Calculated properties

Task: estimate the r²SCAN result for KNd2CuS4 (space group Cmcm) (at 600 K).
Answer: frequency at 50% cumulative lattice thermal conductivity for 100 nm grains 47 cm-1 and frequency at 90% cumulative lattice thermal conductivity for 100 nm grains 122 cm-1

Q: What does r²SCAN give for trigonal Sr3TiGe2O9 (space group P-3m1, no. 164) (for T = 600 K)?
A: The frequency at 50% cumulative lattice thermal conductivity for 100 nm grains is 128 cm-1 and the frequency at 90% cumulative lattice thermal conductivity for 100 nm grains is 360 cm-1.

Task: estimate the r²SCAN result for monoclinic PrSbO4 (space group P21/c, no. 14) (for T = 300 K).
Answer: frequency at 50% cumulative lattice thermal conductivity for 100 nm grains 84 cm-1 and frequency at 90% cumulative lattice thermal conductivity for 100 nm grains 299 cm-1

Task: estimate the r²SCAN result for cubic CuCo4GaSe8 (space group F-43m, no. 216) (for T = 600 K).
Answer: frequency at 50% cumulative lattice thermal conductivity for 100 nm grains 62 cm-1 and frequency at 90% cumulative lattice thermal conductivity for 100 nm grains 136 cm-1

Q: What does r²SCAN+rVV10 give for tetragonal CuAuIn2Te4 (space group I-42m, no. 121) (for T = 300 K)?
A: The frequency at 50% cumulative lattice thermal conductivity for 100 nm grains is 44 cm-1 and the frequency at 90% cumulative lattice thermal conductivity for 100 nm grains is 74 cm-1.

Task: estimate the r²SCAN result for CaMgB14 (space group Imma) (at 600 K).
Answer: frequency at 50% cumulative lattice thermal conductivity for 100 nm grains 216 cm-1 and frequency at 90% cumulative lattice thermal conductivity for 100 nm grains 520 cm-1

Task: estimate the r²SCAN result for Zn2SiO4 phase II (for T = 600 K).
Answer: frequency at 50% cumulative lattice thermal conductivity for 100 nm grains 73 cm-1 and frequency at 90% cumulative lattice thermal conductivity for 100 nm grains 191 cm-1

Q: What does r²SCAN give for thiospinel CoRh2S4 (for T = 300 K)?
A: The frequency at 50% cumulative lattice thermal conductivity for 100 nm grains is 86 cm-1 and the frequency at 90% cumulative lattice thermal conductivity for 100 nm grains is 152 cm-1.

Task: estimate the r²SCAN+U result for rhombohedral BaCo2(PO4)2 (space group R-3, no. 148) (for T = 300 K).
Answer: frequency at 50% cumulative lattice thermal conductivity for 100 nm grains 86 cm-1 and frequency at 90% cumulative lattice thermal conductivity for 100 nm grains 244 cm-1

Task: estimate the r²SCAN+rVV10 result for trigonal WMoTe3Se (space group P3m1, no. 156) (for T = 600 K).
Answer: frequency at 50% cumulative lattice thermal conductivity for 100 nm grains 63 cm-1 and frequency at 90% cumulative lattice thermal conductivity for 100 nm grains 103 cm-1

Q: What does r²SCAN+U give for CrHfTaO6 (space group P42nm) (at 600 K)?
A: The frequency at 50% cumulative lattice thermal conductivity for 100 nm grains is 89 cm-1 and the frequency at 90% cumulative lattice thermal conductivity for 100 nm grains is 267 cm-1.

Task: estimate the r²SCAN result for hexagonal Dy3CuSiS7 (space group P63, no. 173) (for T = 600 K).
Answer: frequency at 50% cumulative lattice thermal conductivity for 100 nm grains 43 cm-1 and frequency at 90% cumulative lattice thermal conductivity for 100 nm grains 113 cm-1

Task: estimate the r²SCAN result for tetragonal DyBi2O4Cl (space group P4/mmm, no. 123) (for T = 300 K).
Answer: frequency at 50% cumulative lattice thermal conductivity for 100 nm grains 72 cm-1 and frequency at 90% cumulative lattice thermal conductivity for 100 nm grains 329 cm-1

Task: estimate the r²SCAN result for orthorhombic La2CuAlS5 (space group Cmc21, no. 36) (for T = 600 K).
Answer: frequency at 50% cumulative lattice thermal conductivity for 100 nm grains 60 cm-1 and frequency at 90% cumulative lattice thermal conductivity for 100 nm grains 179 cm-1

Q: What does r²SCAN+rVV10 give for hexagonal KZnAs (space group P63/mmc, no. 194) (for T = 300 K)?
A: The frequency at 50% cumulative lattice thermal conductivity for 100 nm grains is 76 cm-1 and the frequency at 90% cumulative lattice thermal conductivity for 100 nm grains is 159 cm-1.

Task: estimate the r²SCAN result for monoclinic PdS2O7 (space group P21/c, no. 14) (for T = 300 K).
Answer: frequency at 90% cumulative lattice thermal conductivity for 100 nm grains 110 cm-1

Task: estimate the r²SCAN result for orthorhombic Cd2BeO3 (space group Cmc21, no. 36) (for T = 600 K).
Answer: frequency at 50% cumulative lattice thermal conductivity for 100 nm grains 56 cm-1 and frequency at 90% cumulative lattice thermal conductivity for 100 nm grains 387 cm-1

Q: What does r²SCAN+rVV10 give for orthorhombic Rb2MoS4 (space group Pnma, no. 62) (for T = 300 K)?
A: The frequency at 50% cumulative lattice thermal conductivity for 100 nm grains is 30 cm-1 and the frequency at 90% cumulative lattice thermal conductivity for 100 nm grains is 65 cm-1.

Task: estimate the r²SCAN result for monoclinic ScMo2O7F (space group P2/c, no. 13) (for T = 600 K).
Answer: frequency at 50% cumulative lattice thermal conductivity for 100 nm grains 106 cm-1 and frequency at 90% cumulative lattice thermal conductivity for 100 nm grains 634 cm-1

Q: What does r²SCAN give for tetragonal Nb5Si3 (space group I4/mcm, no. 140) (for T = 600 K)?
A: The frequency at 50% cumulative lattice thermal conductivity for 100 nm grains is 107 cm-1 and the frequency at 90% cumulative lattice thermal conductivity for 100 nm grains is 190 cm-1.